DFT results

When TeSe4 (Cc) is calculated with r²SCAN + SOC (remark: The undoped crystal's own electrons and holes change the coefficient by 10 μV/K or more up to 10¹⁸ per cm³ at 600 K and up to 10¹⁹ at 900 K, and the second set's often at heavier doping and lower temperature too. Those values hang on the gap, and on giving electrons and holes the same relaxation time. r2SCAN usually makes a gap too narrow. HSE06 gives these bands a gap of 1.09 eV), the n_i at 600 K is 2.2e+17 per cm³ and the n_i at 900 K is 4.1e+18 per cm³.
We ran r²SCAN + SOC on AgCd2InS4 (I-42m) (remark: The undoped crystal's own electrons and holes change the coefficient by 10 μV/K or more up to 10¹⁸ per cm³ at 900 K, and the second set's often at heavier doping and lower temperature too. Those values hang on the gap, and on giving electrons and holes the same relaxation time. r2SCAN usually makes a gap too narrow. HSE06 gives these bands a gap of 1.77 eV) and found that its n_i at 600 K is 4.4e+14 per cm³ and its n_i at 900 K is 3.9e+16 per cm³.
We ran HSE06 + SOC on Ag2Se (P212121) and found that its n_i at 300 K is 5.9e+18 per cm³, its n_i at 600 K is 1.4e+19 per cm³ and its n_i at 900 K is 2.6e+19 per cm³.
We ran r²SCAN + SOC on Mg2Ga2Se5 (P-3m1) (remark: The undoped crystal's own electrons and holes change the coefficient by 10 μV/K or more up to 10¹⁸ per cm³ at 900 K, and the second set's often at heavier doping and lower temperature too. Those values hang on the gap, and on giving electrons and holes the same relaxation time. r2SCAN usually makes a gap too narrow. HSE06 gives these bands a gap of 1.24 eV) and found that its n_i at 600 K is 7.3e+15 per cm³ and its n_i at 900 K is 2.2e+17 per cm³.
When ordered Sr0.8Ca0.2Te (I4/mmm) is calculated with r²SCAN + SOC, the n_i at 900 K is 9.8e+14 per cm³.
We ran HSE06 + SOC on chalcopyrite CdGeAs2 and found that its n_i at 300 K is 3.1e+13 per cm³, its n_i at 600 K is 2.1e+16 per cm³ and its n_i at 900 K is 2.7e+17 per cm³.
When Rb2HgSnTe4 (I-42m) is calculated with HSE06 + SOC, the n_i at 600 K is 2.2e+15 per cm³ and the n_i at 900 K is 1.2e+17 per cm³.
We ran HSE06 + SOC on Ca3Ga5 (Cmcm) and found that its n_i at 300 K is 3.1e+21 per cm³, its n_i at 600 K is 3.1e+21 per cm³ and its n_i at 900 K is 3.2e+21 per cm³.
When Ag3InGa2Se6 (I-4) is calculated with r²SCAN + SOC (remark: The undoped crystal's own electrons and holes change the coefficient by 10 μV/K or more up to 10¹⁹ per cm³ at 900 K, and the second set's often at heavier doping and lower temperature too. Those values, of which some even have their sign reversed, hang on the gap, and on giving electrons and holes the same relaxation time. r2SCAN usually makes a gap too narrow. HSE06 gives these bands a gap of 1.21 eV), the n_i at 600 K is 1.9e+16 per cm³ and the n_i at 900 K is 3.9e+17 per cm³.
We ran r²SCAN + SOC on Bi2Se2S (Immm) (remark: The undoped crystal's own electrons and holes change the coefficient by 10 μV/K or more up to 10¹⁹ per cm³ at 300 K, up to 10²⁰ at 600 K and up to 10²⁰ at 900 K, and the second set's often at heavier doping and lower temperature too. Those values, of which some even have their sign reversed, hang on the gap, and on giving electrons and holes the same relaxation time. r2SCAN usually makes a gap too narrow. HSE06 gives these bands a gap of 0.10 eV) and found that its n_i at 300 K is 1.1e+18 per cm³, its n_i at 600 K is 1e+19 per cm³ and its n_i at 900 K is 3.7e+19 per cm³.
We ran HSE06 + SOC on SrCa2BN3 (P4/mmm) and found that its n_i at 600 K is 1.1e+16 per cm³ and its n_i at 900 K is 3.5e+17 per cm³.
We ran r²SCAN + SOC on AgPt2Se3 (P-3m1) (remark: The undoped crystal's own electrons and holes change the coefficient by 10 μV/K or more up to 10¹⁹ per cm³ at 300 K, up to 10²⁰ at 600 K and up to 10²¹ at 900 K, and the second set's often at heavier doping and lower temperature too. Those values, of which some even have their sign reversed, hang on the gap, and on giving electrons and holes the same relaxation time. r2SCAN usually makes a gap too narrow. HSE06 gives these bands a gap of 0.55 eV) and found that its n_i at 300 K is 5.5e+17 per cm³, its n_i at 600 K is 1.9e+19 per cm³ and its n_i at 900 K is 8.3e+19 per cm³.
We ran HSE06 + SOC on VP2 (C2/m) and found that its n_i at 300 K is 1.4e+20 per cm³, its n_i at 600 K is 1.9e+20 per cm³ and its n_i at 900 K is 2.8e+20 per cm³.
We ran HSE06 + SOC on BaBi2Se4 (Cmcm) and found that its n_i at 300 K is 2.9e+15 per cm³, its n_i at 600 K is 5.7e+17 per cm³ and its n_i at 900 K is 4.7e+18 per cm³.
We ran r²SCAN + SOC on AgAuIn2O4 (P-6m2) (remark: The undoped crystal's own electrons and holes change the coefficient by 10 μV/K or more up to 10²⁰ per cm³ at 300 K, up to 10²¹ at 600 K and up to 10²¹ at 900 K, and the second set's often at heavier doping and lower temperature too. Those values hang on the overlap, and on giving electrons and holes the same relaxation time. r2SCAN can close a real gap. HSE06 gives these bands a gap of 0.59 eV) and found that its n_i at 300 K is 6.1e+19 per cm³, its n_i at 600 K is 1.1e+20 per cm³ and its n_i at 900 K is 1.7e+20 per cm³.
We ran HSE06 + SOC on LuAgSi (P-62m) and found that its n_i at 300 K is 2.6e+20 per cm³, its n_i at 600 K is 3e+20 per cm³ and its n_i at 900 K is 3.7e+20 per cm³.
When Ag2GeO3 (Cmc21) is calculated with HSE06 + SOC, the n_i at 600 K is 7.3e+14 per cm³ and the n_i at 900 K is 7.1e+16 per cm³.
When SnTaO3 (C2) is calculated with HSE06 + SOC, the n_i at 300 K is 1.3e+18 per cm³, the n_i at 600 K is 8.1e+18 per cm³ and the n_i at 900 K is 2.1e+19 per cm³.
When Sr2CaIn2As4 (C2/m) is calculated with HSE06 + SOC, the n_i at 600 K is 4.1e+16 per cm³ and the n_i at 900 K is 8.7e+17 per cm³.
We ran HSE06 + SOC on Bi2GeS4 (R-3m) and found that its n_i at 600 K is 5.2e+16 per cm³ and its n_i at 900 K is 1.3e+18 per cm³.
We ran r²SCAN + SOC on BiSe2 (C2/m) (remark: The undoped crystal's own electrons and holes change the coefficient by 10 μV/K or more up to 10¹⁹ per cm³ at 600 K and up to 10²⁰ at 900 K, and the second set's often at heavier doping and lower temperature too. Those values, of which some even have their sign reversed, hang on the gap, and on giving electrons and holes the same relaxation time. r2SCAN usually makes a gap too narrow. HSE06 gives these bands a gap of 0.45 eV) and found that its n_i at 300 K is 3e+16 per cm³, its n_i at 600 K is 2e+18 per cm³ and its n_i at 900 K is 1.2e+19 per cm³.
When AgAsS (Pnma) is calculated with HSE06 + SOC, the n_i at 300 K is 1.1e+14 per cm³, the n_i at 600 K is 1.2e+17 per cm³ and the n_i at 900 K is 1.7e+18 per cm³.
We ran r²SCAN + SOC on ZrSiTe (P4/nmm) (remark: The undoped crystal's own electrons and holes change the coefficient by 10 μV/K or more up to 10²¹ per cm³ at 300 K, up to 10²¹ at 600 K and up to 10²¹ at 900 K, and the second set's often at heavier doping and lower temperature too. Those values, of which some even have their sign reversed, hang on the overlap, and on giving electrons and holes the same relaxation time. r2SCAN can close a real gap. HSE06 gives these bands no gap) and found that its n_i at 300 K is 7.5e+20 per cm³, its n_i at 600 K is 7.9e+20 per cm³ and its n_i at 900 K is 8.6e+20 per cm³.
We ran HSE06 + SOC on BaCuScSe3 (Cmcm) and found that its n_i at 900 K is 1.1e+16 per cm³.
We ran r²SCAN + SOC on CaCu2Si2 (I4/mmm) (remark: The undoped crystal's own electrons and holes change the coefficient by 10 μV/K or more up to 10²¹ per cm³ at 300 K, up to 10²¹ at 600 K and up to 10²¹ at 900 K, and the second set's often at heavier doping and lower temperature too. Those values hang on the overlap, and on giving electrons and holes the same relaxation time. r2SCAN can close a real gap) and found that its n_i at 300 K is 8.8e+21 per cm³, its n_i at 600 K is 8.8e+21 per cm³ and its n_i at 900 K is 8.8e+21 per cm³.
We ran HSE06 + SOC on YAgSn (P63mc) and found that its n_i at 300 K is 3.5e+20 per cm³, its n_i at 600 K is 3.7e+20 per cm³ and its n_i at 900 K is 4.1e+20 per cm³.
We ran r²SCAN + SOC on MoSeS (P-3m1) (remark: The undoped crystal's own electrons and holes change the coefficient by 10 μV/K or more up to 10¹⁹ per cm³ at 900 K, and the second set's often at heavier doping and lower temperature too. Those values hang on the gap, and on giving electrons and holes the same relaxation time. r2SCAN usually makes a gap too narrow. HSE06 gives these bands a gap of 1.26 eV) and found that its n_i at 600 K is 4.1e+16 per cm³ and its n_i at 900 K is 1.2e+18 per cm³.
When delta′-NbN (P63/mmc) is calculated with HSE06 + SOC, the n_i at 300 K is 2.2e+21 per cm³, the n_i at 600 K is 2.2e+21 per cm³ and the n_i at 900 K is 2.3e+21 per cm³.
When BaSrMgAs2 (Cmc21) is calculated with r²SCAN + SOC, the n_i at 600 K is 2.9e+14 per cm³ and the n_i at 900 K is 3.3e+16 per cm³.
When chalcopyrite MgSnAs2 (I-42d) is calculated with r²SCAN + SOC (remark: The undoped crystal's own electrons and holes change the coefficient by 10 μV/K or more up to 10¹⁸ per cm³ at 900 K, and the second set's often at heavier doping and lower temperature too. Those values hang on the gap, and on giving electrons and holes the same relaxation time. r2SCAN usually makes a gap too narrow. HSE06 gives these bands a gap of 1.25 eV), the n_i at 600 K is 9.2e+14 per cm³ and the n_i at 900 K is 5e+16 per cm³.
When Cu3VSe2S2 (Cmm2) is calculated with HSE06 + SOC, the n_i at 900 K is 5.6e+15 per cm³.
When ScSb3Te6 (R-3m) is calculated with HSE06 + SOC, the n_i at 600 K is 2.4e+16 per cm³ and the n_i at 900 K is 9.5e+17 per cm³.